Simulation summary

[r²SCAN] Cr₆AlSn intermetallic (space group #148): mean Bader basin volume (Cr) = 14.6 Å³, mean Bader basin volume (Al) = 15.0 Å³, mean Bader basin volume (Sn) = 22.9 Å³
[r2SCAN+rVV10] magnesium manganese telluride MgMnTe₄ (space group #14): mean Bader basin volume (Mg) = 6.7 Å³, mean Bader basin volume (Mn) = 14.1 Å³, mean Bader basin volume (Te) = 37.3 Å³
[r²SCAN] Th₂N₂Se (space group #164): mean Bader basin volume (Th) = 20.0 Å³, mean Bader basin volume (N) = 15.6 Å³, mean Bader basin volume (Se) = 30.6 Å³
[r²SCAN] Rh₄Pt₅Zn intermetallic (space group #123): mean Bader basin volume (Rh) = 13.6 Å³, mean Bader basin volume (Pt) = 16.1 Å³, mean Bader basin volume (Zn) = 10.1 Å³
[r²SCAN] HoCoGa₅ intermetallic (space group #123): mean Bader basin volume (Ho) = 15.4 Å³, mean Bader basin volume (Co) = 13.9 Å³, mean Bader basin volume (Ga) = 17.6 Å³
[r²SCAN] Zn4Ga2Al (space group R-3m): mean Bader basin volume (Zn) = 15.7 Å³, mean Bader basin volume (Ga) = 17.2 Å³, mean Bader basin volume (Al) = 14.1 Å³
[r²SCAN] Fe2Pd3 (space group Cmcm): mean Bader basin volume (Fe) = 10.9 Å³, mean Bader basin volume (Pd) = 16.4 Å³
[r²SCAN] Ti2WAl (space group Fm-3m): mean Bader basin volume (Ti) = 10.8 Å³, mean Bader basin volume (W) = 26.0 Å³, mean Bader basin volume (Al) = 16.1 Å³
[r2SCAN+rVV10] copper indium selenide CuIn₂Se₄ (space group #82): mean Bader basin volume (Cu) = 14.7 Å³, mean Bader basin volume (In) = 20.7 Å³, mean Bader basin volume (Se) = 31.0 Å³
[r²SCAN] MgRh4Ga3 (space group R-3m): mean Bader basin volume (Mg) = 4.8 Å³, mean Bader basin volume (Rh) = 17.7 Å³, mean Bader basin volume (Ga) = 11.3 Å³
[r²SCAN] calcium lanthanum tantalum nitride Ca₂LaTaN₄ (space group #31): mean Bader basin volume (Ca) = 13.4 Å³, mean Bader basin volume (La) = 22.0 Å³, mean Bader basin volume (Ta) = 12.8 Å³, mean Bader basin volume (N) = 19.8 Å³
[r2SCAN+rVV10] lithium calcium protactinium sulfide LiCa₂PaS₅ (space group #36): mean Bader basin volume (Li) = 3.5 Å³, mean Bader basin volume (Ca) = 14.2 Å³, mean Bader basin volume (Pa) = 18.9 Å³, mean Bader basin volume (S) = 34.1 Å³